## perovskite thallium manganese trifluoride, +1% uniaxial strain along [001]
MACE-MPA-0 (machine-learned potential) results
energy relative to the unstrained cell: 0.339 meV/atom
uniaxial stress, positive in tension: 0.665 GPa

## Hf4CN3 [Amm2]
PBEsol results
phonon-limited resistivity at 300 K: 63.5 μΩ cm

## cubic BaZrO<sub>3</sub> (100) grown on cubic SrZrO<sub>3</sub> (100)
r2SCAN+rVV10 results
work of separation: 2.76 J/m²
shortest distance across: 2.06 Å
interface dipole: 0.891 eV

## Pb<sub>3</sub>CdTe<sub>4</sub> [No. 12]
PBEsol results
elastic Debye temperature: 165.5 K

## Sc5NiPt4 [P4/mmm]
r2SCAN results
states at Fermi level with spin-orbit coupling: 0.56 per eV per atom
cohesive energy with spin-orbit coupling: 5.64 eV/atom

## LaPtSi [No. 109]
r2SCAN results
reflectance (450 nm): 35 %
reflectance (550 nm): 40 %
reflectance (633 nm): 51 %
reflectance (650 nm): 52 %

## hafnium zirconate (HfZrO<sub>4</sub>) [No. 7], Mn hopping between interstitial positions, ordered ferroelectric, q=0, unpaired electrons: 1
HSE06 results
remark: If the spin changes on the way, to 3 unpaired electrons, the barrier in r2SCAN could be as low as 1.76 eV; If the spin changes on the way, to 3 unpaired electrons, the barrier in HSE06 could be as low as 1.50 eV
migration barrier (along [1 0 0]): 2.44 eV

## CaNi4Zn [P-6m2]
r2SCAN results
magnetisation: 0.16 T
spin polarisation at Fermi level: -62 %

## TaIrSi [No. 62], (210) surface plane
r2SCAN+rVV10 results
surface energy: 2.80 J/m2

## elpasolite cesium sodium yttrium fluoride
r2SCAN+rVV10 results
shear modulus: 23 GPa
Young's modulus: 59 GPa

## BaGa2Se4 [Cccm], interstitial Ba, in the growth that favours it most
r2SCAN+rVV10 with HSE06 band edges results
remark: further charges may be stable
formation energy with Fermi level in mid gap: 0.55 eV

## Co5Ga2As [Pbam]
r2SCAN results
volume: 11.6 Å³/atom

## ferric metaphosphate (FeP<sub>3</sub>O<sub>9</sub>) [No. 9]
r2SCAN+U results
distance to the next valence band of its spin: 0.01 eV

## cubic yttrium(III) oxide, defect pair of a Ca-on-Y substitution and a missing Y atom
HSE06 results
remark: Ca_Y–v_Y(-4) may not be converged
binding energy (positive if they attract) (Ca_Y(-1) + v_Y(-3) → Ca_Y–v_Y(-4)): -0.94 eV

## Ba<sub>5</sub>Sr<sub>6</sub> [No. 71]
r2SCAN results
energy of formation: 0.06 eV/atom

## CaBiO<sub>2</sub>F [No. 11]
r2SCAN results
elastic constant (C11): 79.8 GPa
elastic constant (C12): 52.5 GPa
elastic constant (C13): 29.2 GPa
elastic constant (C22): 108 GPa
elastic constant (C23): 52.7 GPa
elastic constant (C33): 86.5 GPa

## Rb<sub>3</sub>H<sub>2</sub>(BH<sub>4</sub>) [No. 36]
r2SCAN + SOC results
valence spin splitting: 0.00 meV
conduction spin splitting: 0.00 meV

## HfNb2Fe [Cmcm]
r2SCAN results
nearest neighbours (Nb–Fe): 2.46 Å
nearest neighbours (Hf–Fe): 2.64 Å

## NiGeO3 [R-3]
r2SCAN+U results
Neel temperature: 18 K
mean field temperature: 27 K
Curie Weiss temperature: 7.1 K
magnon bandwidth: 11 meV
fastest magnon speed: 1.8 km/s
slowest magnon speed: 1.1 km/s

## Ag<sub>3</sub>NpCl<sub>7</sub> [No. 8]
r2SCAN+rVV10 shifted to the HSE06 gap results
refractive index at 589 nm (at 62° from a): 2.00
refractive index at 589 nm (along b): 2.05
refractive index at 589 nm (at 17° from c): 2.06

## NaSmSe<sub>2</sub> [No. 166], missing Se atom, in the growth that favours it most
r2SCAN+rVV10 with HSE06 band edges results
remark: further charges may be stable
formation energy with Fermi level in mid gap: 0.17 eV

## pyrite-type rhodium disulphide
r2SCAN results
rms displacement along one axis at 0 K (Rh): 0.036 Å
rms displacement along one axis at 0 K (S): 0.047 Å

## Sr<sub>2</sub>NiHfS<sub>5</sub> [No. 36]
r2SCAN results
bulk over shear modulus: 1.94
longitudinal sound speed: 4.30 km/s
transverse sound speed: 2.38 km/s
mean sound speed: 2.65 km/s
Debye temperature: 280 K
minimum lattice thermal conductivity: 0.63 W/(m K)

## Cs<sub>2</sub>Y<sub>2</sub>PuS<sub>6</sub> [No. 12]
r2SCAN+rVV10 results
energy above hull: 8 meV/atom
cohesive energy: 5.03 eV/atom
density: 4.29 g/cm³
formation energy with spin-orbit coupling: -2.089 eV/atom